Calculated properties

Pt4Zn5Ga2 in P2/m / r2SCAN meta-GGA / R(450 nm): 48 % / R(550 nm): 52 % / R(633 nm): 58 % / R(650 nm): 59 %
YCu6O8Cl in Fm-3m / r2SCAN meta-GGA / average atomic basin volume of yttrium from Bader analysis: 11.1 Å3 / average atomic basin volume of copper from Bader analysis: 10.5 Å3 / average atomic basin volume of chlorine from Bader analysis: 28.8 Å3 / average atomic basin volume of oxygen from Bader analysis: 11.2 Å3
HfGa in Cmcm / r2SCAN meta-GGA / single-crystal elastic constant C11: 185 GPa / single-crystal elastic constant C12: 80.4 GPa / single-crystal elastic constant C13: 108 GPa / single-crystal elastic constant C22: 300 GPa / single-crystal elastic constant C23: 53.8 GPa / single-crystal elastic constant C33: 230 GPa
Sr2CaPN in P4/mmm, hole transport / r²SCAN with spin–orbit coupling (remark: The undoped crystal's own electrons and holes change the coefficient by 10 μV/K or more up to 10¹⁹ per cm³ at 900 K, and the second set's often at heavier doping and lower temperature too. Those values hang on the gap, and on giving electrons and holes the same relaxation time. r2SCAN usually makes a gap too narrow. HSE06 gives these bands a gap of 1.06 eV) / Seebeck coefficient at 600 K and a carrier concentration of 1e+18 cm⁻³: 550 μV/K / Seebeck coefficient at 600 K and a carrier concentration of 1e+19 cm⁻³: 358 μV/K / Seebeck coefficient at 600 K and a carrier concentration of 1e+20 cm⁻³: 179 μV/K / Seebeck coefficient at 600 K and a carrier concentration of 1e+21 cm⁻³: 75 μV/K
TmMoO4Br in P-1 / r2SCAN meta-GGA / single-crystal elastic constant C44: 16.8 GPa / single-crystal elastic constant C55: 29.0 GPa / single-crystal elastic constant C66: 19.8 GPa / single-crystal elastic constant C14: -0.2 GPa / single-crystal elastic constant C15: 5.5 GPa / single-crystal elastic constant C16: 4.9 GPa
rhombohedral nickel subsulphide, (10-11) surface / r2SCAN meta-GGA (remark: on (10−11), nearest to Ni) / ΔE‡_diss from H2O(g) (r²SCAN): 0.93 eV / DFT-r2SCAN reaction barrier for H2O dissociation from the adsorbed molecular precursor: 1.53 eV / energy of the H2O dissociation transition state with the r2SCAN functional: 0.93 eV / r2SCAN dissociative adsorption energy of H2O (adjacent fragments): 0.92 eV
MoTeS in P6_3mc / r²SCAN+rVV10 / effective mass of conduction electrons within the a–b plane: 0.63 m_e / electron effective mass along [001]: 0.61 m_e
Sr2La4P3O2 in I4/mmm / r²SCAN+rVV10 / plasma energy ħω_p: 2.52 eV / RMS Fermi velocity: 5.34 ×10⁵ m/s / product of electrical resistivity ρ and carrier mean free path λ: 46.1 ×10⁻¹⁶ Ω m² / minimum plasma frequency: 0.26 eV / maximum plasma energy ħω_p: 3.07 eV / product of bulk resistivity and mean free path (ρ_0λ) along the optimal axis: 30.9 ×10⁻¹⁶ Ω m²
V2ReRu in P4/mmm / r2SCAN meta-GGA / principal EFG component V_zz at the V site: 0.07 ×10²¹ V/m² / electric field gradient asymmetry η at the vanadium nucleus: 0.00 / magnitude of e²qQ/h at the V site: 0.084 MHz / highest nuclear quadrupole resonance frequency of vanadium: 0.018 MHz / principal EFG component V_zz at the Re site: 5.57 ×10²¹ V/m² / electric field gradient asymmetry η at the rhenium nucleus: 0.00
monoclinic Bi2Se3O10(100)/kesterite-type Cu2ZnSnS4(001) heterointerface / r²SCAN+rVV10 with HSE06 band edges / barrier height for holes going from Bi2Se3O10 to Cu2ZnSnS4: -3.54 eV / barrier height for electrons going from Cu2ZnSnS4 to Bi2Se3O10: -0.175 eV
Ag2AuPS4 in Fmm2, n-type carriers / HSE06 with spin–orbit coupling / Seebeck coefficient at 600 K and a carrier concentration of 1e+18 cm⁻³: -448 μV/K / Seebeck coefficient at 600 K and a carrier concentration of 1e+19 cm⁻³: -258 μV/K / Seebeck coefficient at 600 K and a carrier concentration of 1e+20 cm⁻³: -131 μV/K / Seebeck coefficient at 600 K and a carrier concentration of 1e+21 cm⁻³: -71 μV/K
CsIn(HPO4)2 in P-1 / r2SCAN meta-GGA / Fröhlich polaron constant α of conduction electrons: 3.66 / binding energy of the electron polaron: 157 meV / electron polaron effective mass: 1.2 m_e / α_h: 17.4 / average energy of the polar longitudinal-optic modes: 41 meV